Computed values

PBEsol + SOC gives TiP-type HfAs in P6$_3$/mmc, no. 194 a Drude plasma frequency in the a direction of 2.8 eV and a plasma energy along the c axis of 2.0 eV.
r2SCAN+rVV10 gives Au$_2$Se$_3$O$_{10}$ in Cmc2$_1$, no. 36 an energy difference ΔE (non-polar reference minus polar structure) of 289 meV per atom.
r²SCAN predicts that Fe$_5$Nb$_2$GeB$_2$ in P4/mbm, no. 127 has a stiffness coefficient c$_{11}$ of 384 GPa, a stiffness coefficient c$_{12}$ of 129 GPa, a stiffness coefficient c$_{13}$ of 120 GPa, a stiffness coefficient c$_{33}$ of 281 GPa, a stiffness coefficient c$_{44}$ of 147 GPa and a stiffness coefficient c$_{66}$ of 139 GPa.
r²SCAN predicts that Ba$_2$PdAs$_2$O$_8$ (20-1) in C2/m, no. 12 (top layer Ba, then O) has a surface energy of 0.53 J/m2.
r2SCAN+rVV10 predicts that C$_{14}$H$_{14}$N$_4$O$_3$S in P2$_1$, no. 4 has an electron band mass of 2.90 m0.
r2SCAN+rVV10 predicts that CeAgCsCl$_6$ in P-31c, no. 163 has a closest Ce–Cl contact distance of 2.64 Å, a closest Ag–Cl contact distance of 2.72 Å and a closest Cs–Cl contact distance of 3.42 Å.
r2SCAN shifted to the HSE06 gap predicts that CuAgP$_2$S$_6$ in C2/c, no. 15 has a n(589 nm) nearly ⊥ ab of 2.80, a real part of the refractive index for E ∥ b at 589 nm of 2.88 and a refractive index for 589 nm light polarised at an angle of 4° to the a-axis of 2.91.
r²SCAN gives Mo$_2$Ti$_3$C$_2$N$_3$ in R3m, no. 160 (at 12 GPa) a change in cell volume of -3.621 %.
r²SCAN gives Al$_2$GeSe (101) in I-42d, no. 122 (top layer half a layer of Al, then Se) a surface energy of 0.93 J/m2.
r²SCAN gives Al$_4$Rh$_5$Hf in P4/mmm, no. 123 an avg. Bader vol. (Hf) of 13.0 Å3, an avg. Bader vol. (Rh) of 21.2 Å3 and an avg. Bader vol. (Al) of 5.1 Å3.
HSE gives K2ZnPH in P21/m a computed direct band gap of 2.80 eV and a bandgap calculated with spin–orbit coupling (SOC) of 2.67 eV.
r²SCAN gives Ag$_2$Sr$_2$PAs in P-6m2, no. 187 a lowest optical phonon frequency at Γ (imaginary shown as negative) of 67.96 cm-1.